DFT results

## YGaSe3 (Cmc21)
HSE06+D3 results
volume of the unit cell (Z = 4): 524.8 Å³

## orthorhombic LiSbCr2O6 (Cmm2, no. 35)
PBE+U results
unit cell volume: 251.8 Å³
number of formula units Z: 2

## tetragonal BaLaCoO4 (I4mm, no. 107)
mBEEF results
volume of the conventional unit cell: 201.6 Å³
number of formula units Z: 2

## cubic Mn2RhCo (Fm-3m, no. 225)
PBEsol results
conventional cell volume: 196.5 Å³
number of formula units Z: 4

## tetragonal ordered W1.5Mo1.5Pt (P-4m2, no. 115)
EAM (force field) results
cell volume V: 135.3 Å³
number of atoms in the cell: 8

## orthorhombic CdZnTe2 (Pmm2, no. 25)
PBE results
unit cell volume: 393.2 Å³
number of formula units Z: 3

## Sr2IrGa (R3m)
r2SCAN+SOC results
unit cell volume (hexagonal axes, Z = 3): 396.5 Å³

## hexagonal TiCoGe (P-62m, no. 189)
PBEsol results
conventional cell volume (9 atoms): 119.4 Å³

## trigonal CrInO4 (P-3m1, no. 164)
PET-OMat-S (machine-learned potential) results
unit cell volume: 207.2 Å³
number of formula units Z: 2

## hexagonal Mg6TiAlB4 (P-6m2, no. 187)
r²SCAN results
unit-cell volume: 179.4 Å³
number of atoms in the cell: 12

## orthorhombic ZrS5 (Cmcm, no. 63)
r2SCAN+D3(BJ) results
unit cell volume: 533.0 Å³
number of formula units Z: 4

## cubic CsSnCl3 (Pm-3m, no. 221)
PBEsol results
unit cell volume (Z = 1): 167.5 Å³
volume per atom: 33.50 Å³

## tetragonal Li6NBr3 (I4/m, no. 87)
PBEsol+D3(BJ) results
unit cell volume: 325.1 Å³
number of formula units Z: 2

## orthorhombic Hf3Mo2Pd (Cmmm, no. 65)
r²SCAN results
conventional cell volume (12 atoms): 216.4 Å³

## AlTaO4 (Pbcn)
HSE06 results
unit cell volume (24 atoms): 239.3 Å³

## SiSn (F-43m)
optB88-vdW results
volume of the conventional unit cell (8 atoms): 228.5 Å³
volume per atom: 28.56 Å³

## orthorhombic Ru4Ga2Al2Si3 (Pcca, no. 54)
r²SCAN results
unit-cell volume (44 atoms): 612.9 Å³
volume per atom: 13.93 Å³

## LuYCl3 (C2/m)
r2SCAN+rVV10 results
conventional cell volume: 495.6 Å³
number of formula units Z: 4
volume per atom: 24.78 Å³

## wurtzite-derived Mg2SbN3
HSE06 results
cell volume V (Z = 4): 322.1 Å³

## Pb4SSe3 (Pmmm)
PBE results
unit cell volume: 239.1 Å³
number of formula units Z: 1

## rhombohedral RbClF6 (R-3m, no. 166)
optB88-vdW results
unit cell volume (hexagonal axes, Z = 3): 367.6 Å³

## monoclinic ordered Mg0.25Zn0.75O (C2/m, no. 12)
r²SCAN results
volume of the conventional unit cell (16 atoms): 153.8 Å³
volume per atom: 9.615 Å³

## monoclinic Cu2HgIn2Se3S2 (Cm, no. 8)
PET-OMAD-S (machine-learned potential) results
cell volume (Z = 2): 469.6 Å³

## Zn2Mn3O8 (P63mc)
r²SCAN results
unit cell volume (26 atoms): 263.6 Å³
volume per atom: 10.14 Å³

## tetragonal CuZnHgBS4 (I-4, no. 82)
SevenNet-l3i5 (machine-learned potential) results
conventional cell volume: 295.2 Å³
number of atoms in the cell: 16

## rhombohedral Ti3B4C (R-3m, no. 166)
r²SCAN results
cell volume (hexagonal axes): 214.3 Å³
number of atoms in the cell: 24
volume per atom: 8.930 Å³

## Pb3CdS2Te2 (P4/mmm)
PET-MAD-S 1.6 (machine-learned potential) results
cell volume: 236.0 Å³
number of atoms in the cell: 8

## orthorhombic Nb7Cr (Cmmm, no. 65)
SevenNet-0 (machine-learned potential) results
volume of the conventional unit cell (Z = 2): 282.4 Å³

## tetragonal Zr4CrMn3 (P4/mmm, no. 123)
PET-OMat-S (machine-learned potential) results
unit-cell volume: 132.6 Å³
number of atoms in the cell: 8
volume per atom: 16.57 Å³

## monoclinic Ba3TiNb4O15 (Pc, no. 7)
r²SCAN results
unit cell volume (46 atoms): 638.5 Å³
volume per atom: 13.88 Å³

## tetragonal Cr5B2P (I4/mcm, no. 140)
r²SCAN results
unit-cell volume: 321.9 Å³
number of atoms in the cell: 32

## C38-type MnAlGe
r²SCAN results
cell volume (Z = 2): 88.94 Å³